## HfCuAg3Zn (space group R3m)
PET-OMat-S (machine-learned potential) results
volume of the unit cell (hexagonal axes): 312.7 Å³
number of formula units Z: 3
volume per atom: 17.37 Å³